First-principles data

[r2SCAN meta-GGA] W2Mn2Fe2GaAl (P-4m2): absorption of a small sphere in water (400 to 700 nm) = 11 μm²/μm³, absorption of a small sphere in water (700 to 1350 nm) = 4.0 μm²/μm³
[r2SCAN meta-GGA] Li2NbF6 (P-31m): elastic constant (C11) = 96.1 GPa, elastic constant (C12) = 41.1 GPa, elastic constant (C13) = 46.1 GPa, elastic constant (C33) = 126 GPa, elastic constant (C44) = 44.3 GPa, elastic constant (C15) = -16.1 GPa
[r²SCAN+rVV10] YAuTe2 (P-42_1m): formation energy = -1.01 eV/atom
[r²SCAN+D3(BJ)] ZnPVO5 (C2/c), neutral vacant Zn site, 32-atom cell, μi = μi(pure element): formation energy = 1.17 eV
[MGGAC] TaZrAl4 (F-43m): density of states within about 0.2 eV of the Fermi level = 0.417 states/eV per atom
[HSE06 hybrid DFT] Li6FeCl8 (I4/mmm): sizes of the largest moments within atomic spheres (Fe) = 3.62 μB
[r2SCAN meta-GGA] WRh4Ir2 (C2/m): mean interband ε2 from 800 to 2500 nm = 103
[HSE06 hybrid DFT] vanadyl trifluoride (P2_1/c): calculated least direct gap = 5.43 eV, calculated band gap with spin-orbit coupling = 5.40 eV
[r²SCAN and PBEsol+U] silver chromium diselenide (R3m): static dielectric constant = 19.0
[r2SCAN meta-GGA] MnSiPO (Pmc2_1): elastic constant (C11) = 136 GPa, elastic constant (C12) = 37.2 GPa, elastic constant (C13) = 18.7 GPa, elastic constant (C22) = 125 GPa, elastic constant (C23) = 28.1 GPa, elastic constant (C33) = 117 GPa
[HSE06 + spin-orbit coupling] In0.625Ga0.375As/Al0.5625Ga0.4375As on In0.375Al0.625As(001): electron barrier from the first layer into the second = 0.831 eV, hole barrier from the first layer into the second = 0.275 eV, calculated first layer's gap = 0.557 eV, calculated second layer's gap = 1.66 eV
[HSE12s] SrCa2Al (P4/mmm): density of states within about 0.2 eV of the Fermi level = 0.854 states/eV per atom, mean Fermi velocity = 4.313 10⁵ m/s, shear modulus (Hill average) = 14.23 GPa, Young's modulus (Hill average) = 34.65 GPa, elastic constant C11 = 40.67 GPa, elastic constant C12 = 5.41 GPa
[r²SCAN+SOC] Mg2LaS3 (P-3m1): density of states within about 0.2 eV of the Fermi level = 0.292 states/eV per atom
[r2SCAN meta-GGA] Ba2PrNbO6 (P2_1/c): formation energy = -3.27 eV/atom
[r²SCAN+rVV10] C16H15Br3S2 (P-1): electron mass (at 11° from the normal to the ab plane) = 1.6 m_e, electron mass (at 16° from [1−10]) = 14 m_e, electron mass (at 25° from a) = 30 m_e
[r2SCAN meta-GGA] Sc2Mg3Ag3 (R3m): reflectance (450 nm) = 47 %, reflectance (550 nm) = 53 %, reflectance (633 nm) = 54 %, reflectance (650 nm) = 55 %
[r2SCAN meta-GGA] a-Mg0.9La0.1O0.64N0.27/silicon (remark: a learned potential made the glass; this method failed its lab check): insulator density = 3.330 g/cm³, insulator's optical permittivity = 3.867
[r²SCAN+U] LiSrWF8 (I-4): quadrupole coupling size (Sr) = 46.3 MHz, highest NQR line (Sr) = 7.72 MHz, field gradient Vzz (W) = 12.9 ×10²¹ V/m², field gradient's asymmetry (W) = 0.00
[r²SCAN's bands fitted to HSE06's (with spin-orbit coupling)] NaInBiSb3 (Pnma), temperature: 600, bands: hse06, doping: 19: band gap of the bands used, in HSE06 with spin-orbit coupling, negative for an overlap = 0.39 eV
[r²SCAN+rVV10] CaLaTe2 (R-3m): volume = 32.7 Å³/atom
[r2SCAN meta-GGA] Sr2Pd3As5 (Ibam): nearest neighbours (Pd–As) = 2.54 Å, nearest neighbours (Sr–As) = 3.09 Å
[r2SCAN meta-GGA] YAl6 (P4/nbm): permittivity at 633 nm (ε1) = -1.0, permittivity at 633 nm (ε2) = 34
[r2SCAN meta-GGA] ZnWN2 (P6_3mc), XPS W 4f signal, reference: tungsten, in space group 229: binding energy from the Fermi level = 32.97 eV, binding energy shift = 1.57 eV, initial state part of the shift = 1.27 eV, screening part of the shift = 0.30 eV
[r²SCAN+rVV10] Rb2AuI8 (C2/m): mean Bader basin volume (Rb) = 30.2 Å³, mean Bader basin volume (Au) = 27.8 Å³, mean Bader basin volume (I) = 47.1 Å³
[Boltzmann equation in PET-MAD, on a structure that the potential relaxed and DFT didn't] Na2O (Fm-3m), temperature: 300: mean lattice thermal conductivity at 300 K by the Boltzmann equation in a learned potential = 9.58 W/(m K), lattice thermal conductivity in its best direction at 300 K by the Boltzmann equation in a learned potential = 9.58 W/(m K), lattice thermal conductivity in its worst direction at 300 K by the Boltzmann equation in a learned potential = 9.58 W/(m K), ratio of the best direction's lattice thermal conductivity to the worst's at 300 K by the Boltzmann equation in a learned potential = 1.00, mean lattice thermal conductivity with one isotope of each element at 300 K by the Boltzmann equation in a learned potential = 9.58 W/(m K), mean width of the phonons, as a share of their frequency, at 300 K by the Boltzmann equation in a learned potential = 4.96 %
[PET-OMat-S (machine-learned potential)] Rh4NiAg5 (P3m1): bulk modulus = 140 GPa
[r2SCAN meta-GGA] BaMn2As2 (I4/mmm): mean on site force constant (Ba) = 44 N/m, mean on site force constant (Mn) = 107 N/m, mean on site force constant (As) = 113 N/m
[r²SCAN+D4] KBaB5O9 (P2_1/c): formation energy = -2.75 eV/atom
[GGA-PBEsol] B2 RhFe (Pm-3m), on the lattice of RhGa: bulk modulus = 193 GPa
[BEEF-vdW] La-4310 (Cmce): spin moment of Ni = 0.82 μB
[PET-OMAD-S (machine-learned potential)] InWN3 (Pmc2_1), under biaxial strain of +2% in the (001) plane: energy relative to the unstrained cell = 7.700 meV/atom, mean in-plane stress, positive in tension = 4.678 GPa
[r2SCAN meta-GGA] TiRuRhGa (F-43m): reflectance (450 nm) = 53 %, reflectance (550 nm) = 51 %, reflectance (633 nm) = 53 %, reflectance (650 nm) = 53 %